Nb2Se8Te (I422, #97) / r2SCAN+rVV10 / convex hull distance ΔE_hull 3 meV per atom / atomization energy per atom 4.01 eV/atom / DOS(EF) 0.11 per eV per atom / Sommerfeld constant without mass enhancement 2.8 mJ/(mol K²) / density 5.43 g cm⁻³ / formation enthalpy with spin-orbit coupling -0.584 eV/atom
Cu5IrSc6 (Cmmm, #65) / r2SCAN / convex hull distance ΔE_hull 3 meV per atom / atomization energy per atom 4.66 eV/atom / DOS(EF) 0.65 per eV per atom / Sommerfeld constant without mass enhancement 18.5 mJ/(mol K²) / density 6.38 g cm⁻³ / formation enthalpy with spin-orbit coupling -0.426 eV/atom
LaMgY14 (Amm2, #38) / r2SCAN / convex hull distance ΔE_hull 78 meV per atom / atomization energy per atom 3.90 eV/atom / DOS(EF) 0.96 per eV per atom / Sommerfeld constant without mass enhancement 36.3 mJ/(mol K²) / density 4.41 g cm⁻³
Rh2ZnIn5 (P42/m) / r2SCAN / convex hull distance ΔE_hull 0.0 meV per atom / atomization energy per atom 3.44 eV/atom / DOS(EF) 0.45 per eV per atom / Sommerfeld constant without mass enhancement 8.48 mJ/(mol K²) / density 8.18 g cm⁻³
BaCuCrSe3 (Cmcm) / r2SCAN / convex hull distance ΔE_hull 37 meV per atom / atomization energy per atom 4.01 eV/atom / DOS(EF) 0.07 per eV per atom / Sommerfeld constant without mass enhancement 1.08 mJ/(mol K²) / density 5.95 g cm⁻³
CuMgZnZr (F-43m, #216) / r2SCAN / convex hull distance ΔE_hull 10 meV per atom / atomization energy per atom 3.41 eV/atom / DOS(EF) 0.39 per eV per atom / Sommerfeld constant without mass enhancement 3.72 mJ/(mol K²) / density 6.09 g cm⁻³
MgSc2Sn2 (Cmc2_1, #36) / r2SCAN / convex hull distance ΔE_hull 69 meV per atom / atomization energy per atom 3.79 eV/atom / DOS(EF) 0.22 per eV per atom / Sommerfeld constant without mass enhancement 2.55 mJ/(mol K²) / density 4.89 g cm⁻³ / formation enthalpy with spin-orbit coupling -0.532 eV/atom
AlTe4Ti2 (C2/m, #12) / r2SCAN / convex hull distance ΔE_hull 96 meV per atom / atomization energy per atom 3.81 eV/atom / DOS(EF) 0.43 per eV per atom / Sommerfeld constant without mass enhancement 7.07 mJ/(mol K²) / density 5.90 g cm⁻³ / formation enthalpy with spin-orbit coupling -0.656 eV/atom
Cr3F12MnTl2 (R-3m, #166) / r2SCAN+U / convex hull distance ΔE_hull 14 meV per atom / DOS(EF) 0.22 per eV per atom / Sommerfeld constant without mass enhancement 9.4 mJ/(mol K²) / density 4.82 g cm⁻³ / formation enthalpy with spin-orbit coupling -2.724 eV/atom
GaMnPt2 (P4/mmm, #123) / r2SCAN / convex hull distance ΔE_hull 21 meV per atom / atomization energy per atom 5.07 eV/atom / DOS(EF) 0.20 per eV per atom / Sommerfeld constant without mass enhancement 1.92 mJ/(mol K²) / density 14.55 g cm⁻³ / formation enthalpy with spin-orbit coupling -0.685 eV/atom
Ti2NiSb2 (P63/mmc) / r2SCAN / convex hull distance ΔE_hull 168 meV per atom / atomization energy per atom 4.26 eV/atom / DOS(EF) 0.44 per eV per atom / Sommerfeld constant without mass enhancement 5.15 mJ/(mol K²) / density 7.20 g cm⁻³ / formation enthalpy with spin-orbit coupling -0.431 eV/atom
MgNb2Pd9 (P4/mmm, #123) / r2SCAN / convex hull distance ΔE_hull 18 meV per atom / atomization energy per atom 4.77 eV/atom / DOS(EF) 0.23 per eV per atom / Sommerfeld constant without mass enhancement 6.5 mJ/(mol K²) / density 10.6 g cm⁻³
La3Ru2Sn7 (Cmmm) / r2SCAN / convex hull distance ΔE_hull 20 meV per atom / atomization energy per atom 4.55 eV/atom / DOS(EF) 0.56 per eV per atom / Sommerfeld constant without mass enhancement 15.7 mJ/(mol K²) / density 7.74 g cm⁻³ / formation enthalpy with spin-orbit coupling -0.614 eV/atom
BaLa5S8 (I-4, #82) / r2SCAN / convex hull distance ΔE_hull 27 meV per atom / atomization energy per atom 5.71 eV/atom / DOS(EF) 0.64 per eV per atom / Sommerfeld constant without mass enhancement 21.3 mJ/(mol K²) / density 5.20 g cm⁻³
CaGaZn11 (C2/m, #12) / r2SCAN / convex hull distance ΔE_hull 61 meV per atom / atomization energy per atom 1.76 eV/atom / DOS(EF) 0.20 per eV per atom / Sommerfeld constant without mass enhancement 6.1 mJ/(mol K²) / density 6.82 g cm⁻³
Sr3Rh6As5 (Pmmn) / r2SCAN / convex hull distance ΔE_hull 21 meV per atom / atomization energy per atom 4.59 eV/atom / DOS(EF) 0.41 per eV per atom / Sommerfeld constant without mass enhancement 13.6 mJ/(mol K²) / density 7.82 g cm⁻³
Y5CuS4 (C2/m) / r2SCAN / convex hull distance ΔE_hull 18 meV per atom / atomization energy per atom 5.49 eV/atom / DOS(EF) 0.43 per eV per atom / Sommerfeld constant without mass enhancement 10.0 mJ/(mol K²) / density 4.89 g cm⁻³
Ba8PdZn2 (C2/m, #12) / r2SCAN / convex hull distance ΔE_hull 76 meV per atom / atomization energy per atom 2.26 eV/atom / DOS(EF) 0.84 per eV per atom / Sommerfeld constant without mass enhancement 21.9 mJ/(mol K²) / density 4.62 g cm⁻³
TaRu6Ga5 (Cmmm) / r2SCAN / convex hull distance ΔE_hull 0.0 meV per atom / atomization energy per atom 5.45 eV/atom / DOS(EF) 0.66 per eV per atom / Sommerfeld constant without mass enhancement 18.6 mJ/(mol K²) / density 11.37 g cm⁻³ / formation enthalpy with spin-orbit coupling -0.455 eV/atom
HfTe3Ti (P2_1/m, #11) / r2SCAN+rVV10 / convex hull distance ΔE_hull 31 meV per atom / atomization energy per atom 4.71 eV/atom / DOS(EF) 0.42 per eV per atom / Sommerfeld constant without mass enhancement 4.90 mJ/(mol K²) / density 7.64 g cm⁻³ / formation enthalpy with spin-orbit coupling -0.881 eV/atom
Al2CaGa6 (Immm, #71) / r2SCAN / convex hull distance ΔE_hull 105 meV per atom / atomization energy per atom 3.05 eV/atom / DOS(EF) 0.28 per eV per atom / Sommerfeld constant without mass enhancement 6.03 mJ/(mol K²) / density 4.85 g cm⁻³
Sc5Si2Te (I4/mcm) / r2SCAN / convex hull distance ΔE_hull 46 meV per atom / atomization energy per atom 4.81 eV/atom / DOS(EF) 0.74 per eV per atom / Sommerfeld constant without mass enhancement 14.08 mJ/(mol K²) / density 4.10 g cm⁻³ / formation enthalpy with spin-orbit coupling -0.838 eV/atom
La5S6 (C2/m) / r2SCAN+rVV10 / convex hull distance ΔE_hull 62 meV per atom / atomization energy per atom 6.04 eV/atom / DOS(EF) 0.47 per eV per atom / Sommerfeld constant without mass enhancement 12.2 mJ/(mol K²) / density 4.89 g cm⁻³
Ba2GaPd6Zn (C2/m, #12) / r2SCAN / convex hull distance ΔE_hull 67 meV per atom / atomization energy per atom 3.89 eV/atom / DOS(EF) 0.30 per eV per atom / Sommerfeld constant without mass enhancement 7.1 mJ/(mol K²) / density 8.05 g cm⁻³